r2SCAN+rVV10 gives MnRbSbTe3 [P21/m] an E above hull of 11 meV atom⁻¹, a cohesive energy (E_coh) of 3.05 eV per atom, a ρ_calc of 4.92 g/cm^3 and a formation energy per atom including spin-orbit coupling of -0.607 eV per atom.

r2SCAN meta-GGA gives PdRhLaSbAs [P4/nmm] (remark: metallic, and in good metals electrons carry most of the heat) a K/μ of 2.87, a longitudinal speed of sound of 4.50 km s⁻¹, a transverse elastic wave velocity v_t of 2.19 km s⁻¹, an average sound speed v_avg of 2.46 km s⁻¹, a Debye temperature (Θ_D) of 267 K and a κ_L,min of 0.66 W/(m K).

r2SCAN meta-GGA predicts that the (001) surface of Sn7Ge16TaO48 [C2] has a γ_surf of 0.83 J m⁻².

r2SCAN meta-GGA gives SnPdU [P63/mmc] a formation energy per atom of -0.55 eV per atom.

r2SCAN meta-GGA predicts that CrCaO4 [I41/amd] (at T = 300 K) has a 50% thermal conductivity accumulation frequency of 75 cm^-1 and a 90% thermal conductivity accumulation frequency of 183 cm^-1.

r2SCAN meta-GGA predicts that Bi3SbW2O12 [Cm] (remark: doubtful) has a CBM effective mass of 1.89 m0.

r2SCAN meta-GGA gives BaBe(PO4)F [Cc] (at 600 K) a 50% thermal conductivity accumulation frequency of 67 cm^-1 and a 90% thermal conductivity accumulation frequency of 550 cm^-1.

HSE06 hybrid DFT predicts that KY(NH2)4 [C2/c] has a calculated bandgap of 4.25 eV.

r2SCAN meta-GGA gives Nb4Ra5O15 [P-3m1] a κ_L along a at 300 K (BTE, r2SCAN) of 1.64 W/(m K), a lattice thermal conductivity along the b axis at 300 K (BTE, r2SCAN) of 1.64 W/(m K), a phonon thermal conductivity along the c axis at 300 K from r2SCAN Boltzmann transport calculations of 1.19 W/(m K), a κ-weighted median phonon MFP (r2SCAN, BTE, 300 K) of 9.2 nm, a mean κ_lat at 300 K with no phonon–isotope scattering (r2SCAN phonon BTE) of 1.49 W/(m K) and a four-phonon scattering fraction for heat-carrying modes at 300 K from the Boltzmann transport equation with r2SCAN of 17.4 %.

HSE06 hybrid DFT gives PaSeCl2 [P21/m] a calculated bandgap of 2.59 eV.

HSE06 hybrid DFT gives Sc 2p3/2 in ScYO3 [Imma] a core-electron binding energy (CEBE) measured from the VB top of 397.78 eV.

HSE06 with spin-orbit coupling predicts that fangite (Tl3AsS4) (cell and ions relaxed in r2SCAN+rVV10) has a calculated bandgap of 2.08 eV. Experimentally, it has a band gap of 1.8 eV.

r2SCAN+rVV10 predicts that KPb2BiCl8 [P2/m] has a K 3p electron count per atom (filled states) of 6.0, a centroid of the occupied K 3p PDOS (E_VBM = 0) of -11.71 eV, a Pb 6s electron count per atom (filled states) of 2.0, a centroid of the occupied Pb 6s PDOS (E_VBM = 0) of -6.12 eV, a Pb 6p electron count per atom (filled states) of 1.2 and a Bi 6s electron count per atom (filled states) of 2.0.

PBEsol+DMFT at 600 K, paramagnetic gives V2Ba2O5 [P4/mmm] a DFT+DMFT mass enhancement factor of 3.53, a DMFT Sommerfeld coefficient C_el/T per formula unit of 47.3 mJ/(mol K²), a largest equal-time local moment ⟨m_z²⟩^(1/2) from dynamical mean-field theory (DMFT) of 2.04 μ_B, a largest long-lived local moment of the paramagnet along a single axis from dynamical mean-field theory of 1.52 μ_B and a charge gap of the paramagnetic DMFT solution of 0.0 eV.

r2SCAN meta-GGA predicts that RuTi3Zr2 [R-3m] has a mean atomic volume of 18.2 Å³ per atom.

DFT (PBEsol) predicts that SnSi2 [P6/mmm] has a D(E) averaged from about 0.2 eV below to about 0.2 eV above E_F of 0.529 states/eV per atom, a ⟨v_F⟩ of 11.82 10⁵ m/s and a relative energy vs. the Pm polymorph of 224.1 meV atom⁻¹.

r2SCAN meta-GGA predicts that the (100) surface of Sc5Co2Pd4Sn2Sb3 [I-4m2] has an electron work function of 4.01 eV.

AM05 gives AlGa [R-3m] (-1.5% biaxial strain in the (0001) plane) a D(E) averaged from about 0.2 eV below to about 0.2 eV above E_F of 0.399 states/eV per atom and a ⟨v_F⟩ of 14.05 10⁵ m/s.

r2SCAN+rVV10 gives a (1 1 0) slab of CdAg2SiTe4 [I-4] a γ_surf of 0.51 J m⁻².

r2SCAN meta-GGA gives La2Pt4ZnGe3 [P-4m2] a V_zz(La) of -2.40 ×10²¹ V/m², an EFG asymmetry parameter η at the La site of 0.71, a magnitude of the La quadrupole coupling constant of 11.9 MHz, a frequency of the uppermost La NQR line of 2.42 MHz, a V_zz(Zn) of 1.80 ×10²¹ V/m² and an EFG asymmetry parameter η at the Zn site of 0.00.

DFT (PBEsol) predicts that MgTb2Ge2H [P4/mbm] has a shear modulus μ of 64 GPa and a Young's modulus of 153 GPa.

RPBE gives Re2C [P63/mmc] a formation energy per atom of -0.02 eV per atom.

r2SCAN+rVV10 gives I-43m Ca4Al6O13(100) on Imma Zn2SnO4(001) [spinel (100)] a minimum interfacial distance of 1.84 Å.

r2SCAN with HSE06 band edges gives an Er-on-Na antisite defect (Er_{Na}) in ErNaS2 [R-3m] (remark: further charges may be stable; 4f levels left out) a (2+/+) defect level above the top of the valence band of 3.05 eV, a (2+/+) defect level below the bottom of the conduction band of 0.20 eV, a (+/0) defect level above the top of the valence band of 3.20 eV and a (+/0) defect level below the bottom of the conduction band of 0.05 eV.

HSE06 hybrid DFT predicts that the Se self-interstitial (Se_{i}) in BeZn3Se4 [P-43m] has a (2+/+) defect level above the top of the valence band of 0.28 eV, a (2+/+) defect level below the bottom of the conduction band of 2.71 eV, a (+/0) defect level above the top of the valence band of 0.43 eV, a (+/0) defect level below the bottom of the conduction band of 2.56 eV, a (0/2-) defect level above the top of the valence band of 2.50 eV and a (0/2-) defect level below the bottom of the conduction band of 0.49 eV.

r2SCAN+U gives V3SrO8 [C2/m] a net spin moment of 0.08 μB per atom.

DD-RSH-CAM gives bixbyite-type Al2O3 a calculated E_g^dir − E_g (DD-RSH-CAM) of 0.03 eV.

r2SCAN meta-GGA gives the 99Ru Mössbauer effect in SnIr2RuSc4 [R-3m] a Ru isomer shift δ (vs. Ru metal) of -0.22 mm/s, a signed quadrupole coupling constant (QCC) of Ru of 0.20 mm/s, a V_zz(Ru) of 2.61 ×10²¹ V/m² and an EFG asymmetry parameter η at the Ru site of 0.00.

PET-OMat-S (machine-learned potential) predicts that Zn2SnPbPBi2Sb [P1] (1/1 superlattice) has a mean atomic volume of 32.3 Å³ per atom.

r2SCAN+rVV10 predicts that cubic Fe(110)/rhombohedral TeO3(12-32) (remark: this method failed a lab check: work of separation) has a work of separation of 4.09 J m⁻².

r2SCAN meta-GGA predicts that the 119Sn Mössbauer effect in SnCo5Sc2B2 [P4/mbm] has a Sn IS vs. CaSnO3 or SnO2 of 1.33 mm/s, a Sn quadrupole splitting of -1.01 mm/s, a V_zz(Sn) of 12.1 ×10²¹ V/m² and an EFG asymmetry parameter η at the Sn site of 0.00.

r2SCAN meta-GGA predicts that ordered FeAs0.5P1.5 [Pm] has a powder d_eff of 53.5 pm/V, a maximum second-order NLO coefficient d for co-polarized fundamental and SH waves of 112 pm/V and a Miller's delta of 0.009 pm/V.